Computed values

Q: What does r²SCAN+rVV10 give for tetragonal AcMgBiAs (I4/mmm)?
A: The E$_{f}$ is -0.9 eV per atom.

Q: What does r2SCAN give for LiRh4AlGe2 (P4/mmm)?
A: The E$_{f}$ is -0.7 eV per atom.